[DFT-PBEsol] BaCaMg4Au6 (I4/mmm): D(E) averaged from about 0.4 eV below to about 0.4 eV above EF = 0.404 states/eV per atom, highest Γ-point phonon frequency of the simulation cell = 247.9 cm-1, energy relative to the composition-weighted average of CaMg2Au3 and BaMg2Au3 in their P4/mmm forms = 26.63 meV/atom
[DFT-r2SCAN] Hf3SnC (Cmcm): absorptive part of the interband relative permittivity at 0.5 eV = 43, absorptive part of the interband relative permittivity at 0.75 eV = 29, absorptive part of the interband relative permittivity at 1 eV = 18, absorptive part of the interband relative permittivity at 1.25 eV = 15, absorptive part of the interband relative permittivity at 1.5 eV = 16, absorptive part of the interband relative permittivity at 2 eV = 16
[DFT-r2SCAN] PdPt5Cu6 (P2/m): calculated bandgap = 0.00 eV
[DFT-r2SCAN] AgBeAsO4 (I-4): ⟨V_Bader⟩(Ag) = 19.3 Å3, ⟨V_Bader⟩(Be) = 1.4 Å3, ⟨V_Bader⟩(As) = 7.6 Å3, ⟨V_Bader⟩(O) = 14.8 Å3
[r²SCAN and r²SCAN+rVV10] MgZnTe2 (R3m): low-frequency dielectric constant = 8.9
[DFT-r2SCAN] VWMo (Amm2): Mo–Mo nearest-neighbor distance = 2.67 angstrom, shortest V–Mo bond length = 2.67 angstrom, shortest V–W bond length = 2.67 angstrom, W–W nearest-neighbor distance = 2.68 angstrom
[DFT-HSE06] monoclinic HfO2 (P21/c), Bi on Hf's site (remark: further charges may be stable): transition level (+/−) above Ev = 1.85 eV, transition level (+/−) below Ec = 3.87 eV
[r²SCAN+U+rVV10] C4H4Mn3O10P2 (P-1): energy above the ground-state hull = 130 meV/atom, density = 2.97 g/cm³
[DFT-HSE06] wurtzite GaN, pair made of In at the Ga position and Ge at the Ga position (In_Ga–Ge_Ga): pairing energy ((Ge_Ga-In_Ga)⁺ formed from Ge_Ga⁺ + In_Ga⁰, positive = bound) = 0.04 eV
[DFT (LDA)] Ge10Si3C3 (P3m1), neutral Si-site vacancy (V_Si) (next to 4 Ge), 48-atom cell, μi = μi(pure element) (remark: doubtful: it includes the strain energy of another functional's geometry): defect formation enthalpy ΔHf = 0.94 eV
[DFT-PBEsol] HfMnRu2 (P4/mmm): bulk elastic modulus = 216 GPa
[DFT-r2SCAN] Y3ZrSn2 (P-4m2), same cell size and shape as Sc3ZrSn2: D(E) averaged from about 0.2 eV below to about 0.2 eV above EF = 0.713 states/eV per atom
[DFT-r2SCAN] PtCu4Si (C2/m): Pt 5d electron count per atom (filled states) = 9.2, occupied Pt 5d band center relative to the Fermi level = -3.90 eV, Cu 3d electron count per atom (filled states) = 9.7, occupied Cu 3d band center relative to the Fermi level = -3.32 eV, Si 3p electron count per atom (filled states) = 3.2, occupied Si 3p band center relative to the Fermi level = -4.93 eV
[DFT-r2SCAN] alpha-MoB2 (P6/mmm): mean net atomic charge of Mo from Bader analysis = 1.04 e, mean net atomic charge of B from Bader analysis = -0.52 e
[r²SCAN+rVV10 with HSE06 band edges] film of Ir(111) on Sc2O3(110): Schottky barrier to the conduction band = 2.74 eV
[HSE12s] Lu2O2Se (P-3m1): calculated bandgap = 3.09 eV
[PET-MAD-S 1.6 (machine-learned potential)] CsYTe2 (P63/mmc): second-order elastic constant C44 = 19.23 GPa, Hill-averaged Poisson ratio = 0.243, longitudinal wave velocity of the polycrystalline aggregate = 3.226 km s⁻¹, aggregate shear-wave velocity VS = 1.879 km s⁻¹, Debye temperature from elastic constants = 182.2 K
[PBEsol+U+SOC] NpBr3 (P63/m), under biaxial strain of +1.6% in the (0001) plane: magnetic moment = 0.91 Bohr magnetons per atom
[r²SCAN+rVV10] ZnC4N2H14Cl4 (0 1 0) surface (P21/c) (remark: the crystal distorts in a learned potential): surface electron affinity Eea calculated with a semilocal XC functional = 2.61 eV, surface ionisation potential from a semi-local functional = 7.09 eV
[vdW-DF2] Co2VGa (Fm-3m): spin moment at the Co site = 0.95 μB, spin moment at the V site = 0.19 μB
[r²SCAN+rVV10] Li3Au2In3 (R3m): magnetic moment = 0.00 Bohr magnetons per atom
[DFT-HSE06] CsIrHF6 (P1): calculated smallest valence-to-conduction band separation at the same k-point = 2.25 eV
[DFT-r2SCAN] Ga3AlO6 (Pna21): average volume per atom = 9.9 Å³ per atom
[r²SCAN+rVV10] C16H12N2O4S (P-1): C 2p electron count per atom (filled states) = 2.7, VBM-referenced center of mass of the occupied C 2p partial DOS = -5.03 eV, H 1s electron count per atom (filled states) = 0.6, VBM-referenced center of mass of the occupied H 1s partial DOS = -6.13 eV, O 2p electron count per atom (filled states) = 4.6, VBM-referenced center of mass of the occupied O 2p partial DOS = -3.74 eV